Calculated properties

DFT-PBEsol gives Li5AgV2S6Se2 (Cm) a volume of the unit cell (32 atoms) of 830.0 Å³.
PBE+D3(BJ) gives trigonal WMoSe2Te2 (P3m1) a unit cell volume of 131.2 Å³ and a number of atoms in the cell of 6.
DFT-r2SCAN predicts that tetragonal YSc2CBi (P4/mmm) has a unit cell volume of 103.2 Å³ and a number of formula units Z of 1.
PET-OMat-S (machine-learned potential) predicts that zinc-blende InP (F-43m) has a cell volume of 211.6 Å³ and a number of atoms in the cell of 8.